At the WC level, yttrium indium sulfide (Y₃InS₆) (R3) shows a cell volume V (hexagonal axes) of 718.2 Å³ and a number of atoms in the cell of 30.
According to MACE-MPA-0 (machine-learned potential), intermetallic Co₂Ir₃Al₅ (C2/m) has a unit cell volume of 260.2 Å³ and a number of atoms in the cell of 20.
At the SevenNet-l3i5 (machine-learned potential) level, alpha-Sr₂CrO₄ (I4/mmm) shows a unit cell volume of 188.1 Å³ and a number of formula units Z of 2.
According to DFT (PBE), Hf₄Zr₃C₃N₄ (I4mm) has a conventional cell volume of 343.1 Å³, a number of atoms in the cell of 28 and a volume per atom of 12.25 Å³.
According to DFT (r2SCAN), Co5Pd (Cmmm) has a cell volume V (12 atoms) of 139.4 Å³.
At the DFT (r2SCAN) level, zirconium silver oxide (Zr₃AgO) (Pm3̄m) shows a unit-cell volume of 88.00 Å³ and a number of atoms in the cell of 5.
At the DFT (PBE) level, Cd₃Zn₃S₄Se₂ (P3m1) shows a cell volume (Z = 1) of 289.9 Å³.
At the DFT (r2SCAN) level, intermetallic LaNiAu₂ (Cmcm) shows a unit cell volume (16 atoms) of 315.2 Å³.
According to r2SCAN+U+rVV10, V2WO7 (P21/c) has a volume of the unit cell (40 atoms) of 430.0 Å³.
At the DFT (PBEsol) level, magnesium cadmium oxide (MgCd₂O₃) (P3m1) shows a unit cell volume of 88.60 Å³ and a number of formula units Z of 1.
According to DFT (PBE), rock-salt ZnO has a cell volume (8 atoms) of 81.18 Å³ and a volume per atom of 10.15 Å³.
At the DFT (r2SCAN) level, Y₂Ge₂O₇ (C2/m) shows a cell volume V (22 atoms) of 310.1 Å³.
At the DFT (PBEsol) level, niobium gallium nitride (Nb₃GaN) (Cmcm) shows a unit cell volume of 284.8 Å³, a number of formula units Z of 4 and a volume per atom of 14.24 Å³.
According to r2SCAN+rVV10, gold titanium telluride (AuTiTe₅) (Cmcm) has a volume of the unit cell of 853.7 Å³ and a number of formula units Z of 4.
According to DFT (r2SCAN), stannite Cu2HgSnSe4 (I-42m) has a unit cell volume of 394.9 Å³ and a number of formula units Z of 2.
At the DFT (PBEsol) level, hafnium niobium nitride (Hf₂Nb₃N₅) (R3̄m) shows a unit cell volume (hexagonal axes) of 326.0 Å³, a number of atoms in the cell of 30 and a volume per atom of 10.87 Å³.